Calculated properties

At the PET-MAD-S 1.6 (machine-learned potential) level, Ta4SbAs7 (#1) shows a unit cell volume of 225.0 Å³, a number of formula units Z of 1 and a volume per atom of 18.75 Å³.
At the SevenNet-0+D3(BJ) (machine-learned potential) level, mercury monoxide (HgO) (#154) shows a unit cell volume (Z = 3) of 100.4 Å³.
At the HSE06+D3 level, dibismuth tritelluride (Bi2Te3) (#166) shows a unit cell volume (hexagonal axes) of 486.0 Å³, a number of formula units Z of 3 and a volume per atom of 32.40 Å³.
According to HSE06+D3, AlGeSe3 (#148) has a unit cell volume (hexagonal axes, 30 atoms) of 655.5 Å³.
At the r2SCAN+U level, BeMn2F6 (#15) shows a unit cell volume of 410.0 Å³ and a number of atoms in the cell of 36.
At the HSE level, TaNi (#123) shows a unit cell volume (2 atoms) of 28.00 Å³.
At the GGA-PBE level, palladium ditelluride (PdTe2) (#205) shows a unit cell volume of 298.9 Å³ and a number of atoms in the cell of 12.
At the PET-OMat-S (machine-learned potential) level, Hf4Co2NiPd (#25) shows a unit cell volume (Z = 2) of 266.5 Å³.
At the r2SCAN+rVV10 level, α-mercury(I) molybdate shows a unit cell volume (Z = 4) of 446.6 Å³.
At the MACE-MPA-0 (machine-learned potential) level, Mg2CdCu4O7 (#160) shows a unit cell volume (hexagonal axes) of 524.3 Å³, a number of atoms in the cell of 42 and a volume per atom of 12.48 Å³.
At the r2SCAN+D3(BJ) level, Sn3S2Se4 (#156) shows a unit cell volume of 226.6 Å³, a number of formula units Z of 1 and a volume per atom of 25.18 Å³.
According to BEEF-vdW, NaLi2Ba3SbBi2 (Amm2) has a unit cell volume of 633.4 Å³ and a number of formula units Z of 2.
At the PET-OMAD-S (machine-learned potential) level, L12 Cu3Al (#221) shows a unit cell volume of 47.82 Å³ and a number of atoms in the cell of 4.
At the revPBE level, LuPd3 (#221) shows a unit cell volume of 70.34 Å³ and a number of formula units Z of 1.
At the vdW-DF3-opt2 level, tetradymite-type Sb2Te2Se shows a unit cell volume (hexagonal axes, Z = 3) of 460.4 Å³ and a volume per atom of 30.69 Å³.
At the r2SCAN+SOC level, Mg2GaN (#166) shows a unit cell volume (hexagonal axes, 12 atoms) of 186.0 Å³.
At the GGA-PBEsol level, Li2Ta3Nb3O16 (#5) shows a unit cell volume of 548.0 Å³, a number of atoms in the cell of 48 and a volume per atom of 11.42 Å³.
At the BEEF-vdW level, Sc3GaO (#221) shows a unit cell volume of 83.31 Å³, a number of formula units Z of 1 and a volume per atom of 16.66 Å³.
At the MACE-MPA-0+D3(BJ) (machine-learned potential) level, Rb2NaIrCl6 (#225) shows a unit cell volume (40 atoms) of 1051 Å³.
According to HSE, RuCu8 (#139) has a unit cell volume (18 atoms) of 219.2 Å³ and a volume per atom of 12.18 Å³.
At the r²SCAN level, LiAu5Zn2 (#55) shows a unit cell volume (Z = 2) of 254.7 Å³.
At the GGA-PBEsol level, IrCoAl2 (#123) shows a unit cell volume (Z = 2) of 98.90 Å³ and a volume per atom of 12.36 Å³.
According to SevenNet-0 (machine-learned potential), Zr2NbN3 (#139) has a unit cell volume (Z = 2) of 143.8 Å³ and a volume per atom of 11.98 Å³.
According to r2SCAN+D3(BJ), LiZn2InO4 (#121) has a unit cell volume (16 atoms) of 193.6 Å³.
At the r²SCAN level, TmBiO3 (#161) shows a unit cell volume (hexagonal axes) of 457.5 Å³, a number of formula units Z of 6 and a volume per atom of 15.25 Å³.
At the r²SCAN level, ScCuOSe (#166) shows a unit cell volume (hexagonal axes) of 357.5 Å³, a number of atoms in the cell of 24 and a volume per atom of 14.90 Å³.
According to r2SCAN+U, GaHfMoO6 (#102) has a unit cell volume (18 atoms) of 202.1 Å³.
At the LDA level, magnesium cobaltite (MgCo2O4) (#63) shows a unit cell volume (28 atoms) of 229.4 Å³ and a volume per atom of 8.193 Å³.
At the r²SCAN level, ZnTi2GeS6 (#141) shows a unit cell volume (80 atoms) of 1588 Å³.
According to r²SCAN, Sn4SSe3 (#12) has a unit cell volume of 424.9 Å³ and a number of formula units Z of 2.
According to PET-OMat-S (machine-learned potential), AgCuBr2 (#160) has a unit cell volume (hexagonal axes, Z = 3) of 321.3 Å³.
According to PBE+D3(BJ), MgZnBr4 (P-1) has a unit cell volume (6 atoms) of 154.7 Å³.